r2SCAN meta-GGA gives gold indium antimonide (Au<sub>6</sub>InSb) (#123) a N(E<sub>F</sub>) with SOC of 0.36 per eV per atom.